1. WOs (Pmma, orthorhombic): r²SCAN volume of the unit cell (Z = 2) 59.88 Å³, volume per atom 14.97 Å³
2. Ga2(PO4)F3 (R3): r²SCAN unit cell volume (hexagonal axes) 429.6 Å³, number of atoms in the cell 30, volume per atom 14.32 Å³